DFT results

## Ca2CuO2Cl (R-3m)
r2SCAN shifted to the HSE06 gap results
refractive index at 589 nm (E ⊥ c): 1.97
nc(589 nm): 1.85

## C11H13NO2 (C2)
r2SCAN+rVV10 shifted to the HSE06 gap results
refractive index at 589 nm in a direction 25° from the a axis: 1.62
b-axis refractive index at 589 nm: 1.83
n at 589 nm along the indicatrix axis 55° from the crystallographic c axis: 1.90

## AcOsH5 (Cmcm, #63)
r2SCAN shifted to the HSE06 gap results
refractive index for 589 nm light polarised parallel to the a-axis: 2.55
b-axis refractive index at 589 nm: 2.57
nc(589 nm): 3.05

## CsRuH2F8 (C2/m)
r2SCAN shifted to the HSE06 gap results
refractive index at 589 nm in a direction 4° from the a axis: 1.51
refractive index at 589 nm nearly normal to the ac plane: 1.53
index of refraction at 589 nm for light polarized perpendicular to the ab-plane: 1.57

## Ba2IBrF2 (P4mm, #99)
r2SCAN shifted to the HSE06 gap with spin–orbit coupling results
refractive index at 589 nm (E ⊥ c): 1.87
nc(589 nm): 1.85

## LaCe3O4Br4 (Amm2)
r2SCAN+rVV10 shifted to the HSE06 gap results
refractive index for 589 nm light polarised parallel to the a-axis: 2.00
b-axis refractive index at 589 nm: 2.00
nc(589 nm): 1.96

## Ni3(PO4)2 (P-1)
r2SCAN+U shifted to the HSE06 gap results
n at 589 nm along the indicatrix axis 28° from the crystallographic c axis: 1.76
refractive index at 589 nm in a direction 25° from the a axis: 1.80
refractive index at 589 nm nearly normal to the ac plane: 1.81

## AgRuF6 (R-3)
r2SCAN shifted to the HSE06 gap results
refractive index at 589 nm (E ⊥ c): 3.79
nc(589 nm): 4.87